Compound; Space group; Method; Result
Pb4Bi; P-3m1; BEEF-vdW; volume of the conventional unit cell (5 atoms) 166.4 Å³
Nd6RhTe5; C2/m; DFT-r2SCAN; "cell volume V 764.2 Å³; number of atoms in the cell 24"
Cd2SnSe2S2; Fmm2; DFT-r2SCAN; "unit cell volume 793.9 Å³; number of formula units Z 4"
YbIrSi; Pnma; DFT-r2SCAN; "unit cell volume (12 atoms) 209.3 Å³; volume per atom 17.44 Å³"
Al6SO2Se6; Imm2; DFT-HSE06; "cell volume V 714.7 Å³; number of formula units Z 2; volume per atom 23.82 Å³"
CaMoB4; P6/mmm; SevenNet-0 (machine-learned potential); "unit cell volume (Z = 1) 60.94 Å³; volume per atom 10.16 Å³"
MnP-type platinum silicide; -; PBE0; unit cell volume (Z = 4) 119.4 Å³
YNbO4; P-4m2; DFT-PBEsol; unit cell volume (6 atoms) 67.57 Å³
LiBO2 (lithium metaborate); I-42d; DFT-r2SCAN; "volume of the conventional unit cell 114.1 Å³; number of formula units Z 4"
Co2GaAl; Fm-3m; DFT-PBEsol; "unit cell volume 181.3 Å³; number of formula units Z 4; volume per atom 11.33 Å³"
Ta3WNS; P4mm; r2SCAN+rVV10; unit cell volume (6 atoms) 89.58 Å³
Ag4Al3; Immm; PET-MAD-S 1.6 (machine-learned potential); "unit cell volume 230.2 Å³; number of atoms in the cell 14"